Calculated properties

crystal & space group & case & functional & result \\
\hline
CaCuAs & P6_3/mmc & Se replacing As, in the growth regime where the defect forms most readily & r2SCAN with HSE06 band edges & energy of formation for net charge +1 with the electron chemical potential at the VBM 1.66 eV; energy of formation for net charge 0 with the electron chemical potential at the VBM 2.16 eV \\
K4Y3PuSe8 & R-3m & - & r2SCAN+rVV10 & modulus of the Pu atomic spin moment with SO coupling 4.64 μB; total spin magnetization with SOC 4.85 μB per formula unit \\
NaFeCrF6 & P321 & - & r2SCAN+U & distance to the convex hull 1 meV/atom; density ρ 3.61 g cm⁻³ \\
Ag2PtCl2F4 & C2/m & - & DFT-r2SCAN & volume per atom 16 Å^3/atom \\
Ca2Ni3Ir & R-3m & - & DFT-r2SCAN & elastic tensor component C11 188 GPa; elastic tensor component C12 76.4 GPa; elastic tensor component C13 87.7 GPa; elastic tensor component C33 222 GPa; elastic tensor component C44 56.5 GPa; elastic tensor component C14 11.3 GPa \\
K2TlScF6 & R-3 & - & r2SCAN + spin-orbit coupling & SOC-induced valence-band spin splitting 0.00 meV; spin-splitting parameter α of the valence band 0.00 eV Å; conduction band spin-splitting energy 0.00 meV; conduction-band spin-splitting constant α 0.00 eV Å \\
α-copper(II) niobate (010) & - & top layer half a layer of Cu, then O, O, Nb, O, O, Nb, O, O, Cu and O, from the bulk band edges & DFT-r2SCAN & surface electron affinity 5.2 eV \\
Zr5NbRh4 & P4/mmm & - & DFT-r2SCAN & optical dielectric constant (real part, 633 nm) -6.4; imaginary dielectric function ε_2(633 nm) 17 \\
C8H11ClCoN3O5P & C2/m & - & r2SCAN+rVV10 shifted to the HSE06 gap & RI (long-wavelength limit) 1.67; clamped-ion dielectric permittivity ε(∞) 2.78; refractive index n (λ = 589 nm) 1.69; birefringence Δn at long wavelengths 0.278; birefringence (λ = 589 nm) 0.304; constringence 37 \\
AgI3 & R-3m & external pressure of 6 GPa & DFT-PBEsol & volume per atom 31 Å^3/atom \\
MoBr6 & R-3 & external pressure of 8 GPa & r2SCAN+rVV10 & lowest q = 0 optical phonon frequency ν_opt (minus sign if imaginary) 77.84 1/cm \\
Na2ZnF5 & Immm & - & DFT-HSE06 & maximum absolute local magnetic moment on Zn (atomic-sphere integration) 0.31 μB; maximum absolute local magnetic moment on F (atomic-sphere integration) 0.18 μB \\
BaZnCl4 & Pbcn & - & r2SCAN and r2SCAN+rVV10 & clamped-ion dielectric permittivity ε(∞) 2.92; ε_ionic 4.91; optical index n 1.71; optical anisotropy Δn 0.017; normal-incidence reflectivity from ε_∞ 0.069; electronic polarizability 15.6 Å³ per formula unit \\
SrNiPdO4 & Imma & - & r2SCAN+U & formation energy -1.5 eV/atom \\
fluorite-type platinum dialuminide & Fm-3m & - & DFT (LDA) & DOS near E_F (about ±0.2 eV) 0.390 states/eV per atom; ⟨v_F⟩ 9.971 10⁵ m/s \\
Rb4HCl2Br & P2/m & +0.5% uniaxial strain parallel to [100] & evGW@r2SCAN & computed minimum vertical band gap 7.168 eV \\